compound	symmetry	theory	result
Cs$_{4}$Ag$_{4}$Te$_{3}$Cl$_{2}$	P3m1, #156	DFT-r2SCAN	unit cell volume 461.2 Å³; number of atoms in the cell 13; volume per atom 35.48 Å³
PtPdNi$_{2}$Si$_{4}$	Pm, #6	DFT-PBE	volume of the unit cell (Z = 1) 110.1 Å³
1T-MoS$_{2}$	-	DFT (LDA)	conventional cell volume 49.34 Å³; number of formula units Z 1
GaTaO$_{4}$	I4$_{1}$md, #109	r2SCAN+D3(BJ)	cell volume V (Z = 4) 258.7 Å³
Ta$_{3}$W$_{2}$B$_{5}$	C2/c, #15	DFT-r2SCAN	unit-cell volume 433.6 Å³; number of atoms in the cell 40
TaS2	Cm	r2SCAN+D3(BJ)	volume of the unit cell (Z = 2) 116.5 Å³
BaCrPuN$_{4}$	P$\bar{1}$, #2	DFT-r2SCAN	cell volume V 227.1 Å³; number of atoms in the cell 14
NbZr$_{2}$CN$_{2}$	P3m1, #156	DFT-PBE	unit-cell volume 71.45 Å³; number of atoms in the cell 6
NaTaS$_{3}$	Cmcm, #63	DFT-r2SCAN	unit cell volume (Z = 4) 389.2 Å³
perovskite CsCaCl$_{3}$	-	LAK	conventional cell volume 157.2 Å³; number of atoms in the cell 5
hexagonal Sc3In	P63/mmc	DFT-r2SCAN	cell volume V 185.1 Å³; number of atoms in the cell 8; volume per atom 23.14 Å³
NiAs-type AlAs	P63/mmc	DFT-PBEsol	unit-cell volume (Z = 2) 72.24 Å³; volume per atom 18.06 Å³
CaB$_{6}$	Pm$\bar{3}$m, #221	revPBE+D3	unit cell volume 69.37 Å³; number of atoms in the cell 7
Mg$_{2}$CdZnSe$_{4}$	Pmm2, #25	DFT-PBEsol	cell volume 204.8 Å³; number of atoms in the cell 8
RuW$_{2}$AlN$_{4}$	P3m1, #156	DFT-PBEsol	unit cell volume (8 atoms) 89.75 Å³
Co$_{3}$Ge$_{2}$	R$\bar{3}$m, #166	MACE-MPA-0 (machine-learned potential)	volume of the unit cell (hexagonal axes, 30 atoms) 390.4 Å³; volume per atom 13.01 Å³
Li$_{2}$InGaSe$_{4}$	I$\bar{4}$, #82	r2SCAN+rVV10	cell volume V (16 atoms) 391.2 Å³
Lu$_{3}$TlB	Pm$\bar{3}$m, #221	DFT-r2SCAN	cell volume V (5 atoms) 116.5 Å³
Rb$_{2}$CoF$_{5}$	C2/m, #12	PBE+U	volume of the conventional unit cell 554.2 Å³; number of formula units Z 4
HgZn$_{4}$STe$_{4}$	I$\bar{4}$, #82	Stillinger-Weber (force field)	unit cell volume 549.2 Å³; number of formula units Z 2; volume per atom 27.46 Å³
Ga3As2Sb	Cm	DFT-r2SCAN	volume of the conventional unit cell 593.0 Å³; number of formula units Z 4
TlAl3Te5	P21	r2SCAN+rVV10	volume of the unit cell (Z = 2) 599.9 Å³; volume per atom 33.33 Å³
Zr4TiN5	I4/m	DFT-r2SCAN	cell volume V (20 atoms) 232.2 Å³; volume per atom 11.61 Å³
AcCu3	Pnma	r2SCAN+rVV10	unit cell volume 294.9 Å³; number of formula units Z 4
baddeleyite-type TiO$_{2}$	P2$_{1}$/c, #14	PET-OMat-S+D3(BJ) (machine-learned potential)	unit cell volume (12 atoms) 116.6 Å³
Y$_{2}$ScInN$_{4}$	R3m, #160	DFT-r2SCAN	conventional cell volume (hexagonal axes, 24 atoms) 320.2 Å³
V$_{7}$SiO$_{20}$	P$\bar{1}$, #2	r2SCAN+U	cell volume (56 atoms) 771.7 Å³
La$_{3}$FeGe	P4mm, #99	r2SCAN+rVV10	unit-cell volume 134.4 Å³; number of formula units Z 1; volume per atom 26.89 Å³
Li$_{2}$BeSiSe$_{4}$	I$\bar{4}$, #82	TM	unit-cell volume (Z = 2) 328.8 Å³
Ca$_{5}$MnO$_{6}$	C2/m, #12	DFT-HSE06	unit cell volume (Z = 2) 319.0 Å³
TiNbGa	P6$_{3}$/mmc, #194	DFT-r2SCAN	unit cell volume (6 atoms) 97.56 Å³
K2Pt3SnS6	R-3m	optB86b-vdW	unit-cell volume (hexagonal axes) 842.4 Å³; number of formula units Z 3; volume per atom 23.40 Å³